{"compound": "ZnCrF6", "space_group": "No. 148", "method": "r2SCAN+U", "Curie point T_c [K]": 5.8, "mean-field transition temperature T_MF [K]": 7.5, "Curie–Weiss temperature [K]": 7.5, "bandwidth of the spin-wave dispersion [meV]": 3.1, "spin-wave exchange stiffness D [meV Å²]": 7.9, "exchange stiffness [pJ/m]": 0.07}
{"compound": "BaCrF4", "space_group": "No. 140", "method": "r2SCAN+U", "Curie point T_c [K]": 0.71, "mean-field transition temperature T_MF [K]": 1.2, "Curie–Weiss temperature [K]": 1.2, "bandwidth of the spin-wave dispersion [meV]": 0.36, "spin-wave exchange stiffness D [meV Å²]": 0.36, "exchange stiffness [pJ/m]": 0.01}
{"compound": "Sr3RhRu2O9", "space_group": "No. 164", "method": "DFT-r2SCAN", "Curie point T_c [K]": 490, "mean-field transition temperature T_MF [K]": 740, "bandwidth of the spin-wave dispersion [meV]": 1250}
{"compound": "K3Be2F8", "space_group": "No. 166", "method": "DFT-r2SCAN", "Curie point T_c [K]": 35, "mean-field transition temperature T_MF [K]": 94, "Curie–Weiss temperature [K]": 93, "bandwidth of the spin-wave dispersion [meV]": 648}
{"compound": "fresnoite-type Rb2V3O8", "method": "r2SCAN+U", "Curie point T_c [K]": 0.89, "mean-field transition temperature T_MF [K]": 1.6, "Curie–Weiss temperature [K]": 1.6, "bandwidth of the spin-wave dispersion [meV]": 1.7, "spin-wave exchange stiffness D [meV Å²]": 2.5, "exchange stiffness [pJ/m]": 0.00}
{"compound": "Ba3Sc2NbO9", "space_group": "No. 164", "method": "DFT-r2SCAN", "Curie point T_c [K]": 138, "mean-field transition temperature T_MF [K]": 230, "Curie–Weiss temperature [K]": 230, "bandwidth of the spin-wave dispersion [meV]": 636}
{"compound": "Co2F5", "space_group": "No. 2", "method": "r2SCAN+U", "Curie point T_c [K]": 116, "mean-field transition temperature T_MF [K]": 191, "Curie–Weiss temperature [K]": -204, "bandwidth of the spin-wave dispersion [meV]": 35, "spin-wave exchange stiffness D [meV Å²]": 285, "exchange stiffness [pJ/m]": 1.4}